First-principles data

| compound | space group | theory | work function [eV] |
|---|---|---|---|
| HoHfB₄(101̄2) | P6/mmm | r2SCAN | 3.6 |